Calculated properties

Crystal	Symmetry	System	Theory	Remark	Result
trigonal Ir2HfSc2	P-3m1, no. 164	+2.25% strain along [11-20], no Poisson relaxation	vdW-DF3-opt2	-	DOS near EF (about ±0.2 eV) 0.610 states/eV per atom; E_strain 6.328 meV/atom; axial stress under uniaxial loading (tensile positive) 4.754 GPa
monoclinic Mo3V2Nb	C2/m, no. 12	-	PBEsol	-	lowest Γ-point phonon frequency excluding acoustic modes (imaginary reported as negative) 184.6 cm-1
orthorhombic Tl3CsCl4	Cmmm, no. 65	-	r2SCAN shifted to the HSE06 gap + SOC	-	na(589 nm) 2.03; index of refraction along b at a wavelength of 589 nm 2.04; RI at 589 nm (along c) 2.04
cubic SnAuCu3	P213, no. 198	119Sn Mössbauer spectrum	r²SCAN	-	chemical isomer shift of tin relative to SnO2 or CaSnO3 1.83 mm/s; Sn quadrupole splitting -0.60 mm/s; principal EFG component Vzz at the Sn site 7.23 ×10²¹ V/m²; η of the EFG at Sn 0.00
monoclinic PaK2Br6	P21/c, no. 14	-	r2SCAN+rVV10	-	magnetic moment per atom 0.11 μ_B/atom
monoclinic Y2Ge2O7	P21/m, no. 11	-	r2SCAN+rVV10	-	formation energy -2.86 eV per atom
orthorhombic CuCa2Si	Amm2, no. 38	-	r²SCAN	-	interband contribution to ε2 at 3 eV 9.4; interband contribution to ε2 at 5 eV 5.5
chalcopyrite GaCuTe2	-	-	r2SCAN+rVV10	-	volume per atom 26.9 Å3/atom
monoclinic Fe4Be3Si3O12Se	P2, no. 3	-	r2SCAN+U	-	Pugh's ratio B/G 2.73; longitudinal acoustic velocity 7.29 km/s; transverse wave speed cT 3.62 km/s; Debye sound velocity vD 4.06 km/s; ΘD 524 K; amorphous limit of the lattice thermal conductivity 1.5 W/(m K)
GaF3	R-3c	-	AFQMC on cohesion (against r2SCAN)	-	AFQMC correction to the cohesive energy -0.02 eV per atom
cubic Pu3CdTl4O12	Im-3m, no. 229	-	r2SCAN+U	-	6s orbital population per Tl atom (occupied states) 1.8; mean energy of the filled thallium 6s states measured from the valence band edge -2.76 eV; 6p orbital population per Tl atom (occupied states) 0.5; mean energy of the filled thallium 6p states measured from the valence band edge -3.15 eV; 4d orbital population per Cd atom (occupied states) 9.9; mean energy of the filled cadmium 4d states measured from the valence band edge -7.63 eV
orthorhombic MoTiHf4	Amm2, no. 38	-	HSE06	doubtful: it includes the strain energy of another functional's geometry	formation energy 0.06 eV per atom
Hf2TiPd3	Cmmm	-	r²SCAN	-	volume per atom 17.6 Å3/atom
Ti3PtO	Cmcm	-	r²SCAN	-	maximum ρλ over the transport axes 21.0 ×10⁻¹⁶ Ω m²
tetragonal Cu4Pd	I4/m, no. 87	-	r²SCAN	-	11 component of the elastic stiffness tensor in Voigt notation 222 GPa; 12 component of the elastic stiffness tensor in Voigt notation 129 GPa; 13 component of the elastic stiffness tensor in Voigt notation 152 GPa; 33 component of the elastic stiffness tensor in Voigt notation 201 GPa; 44 component of the elastic stiffness tensor in Voigt notation 80.1 GPa; 66 component of the elastic stiffness tensor in Voigt notation 57.6 GPa
rhombohedral Ir3CoK4S8	R-3m, no. 166	-	r²SCAN	-	electron effective mass 0.86 m_e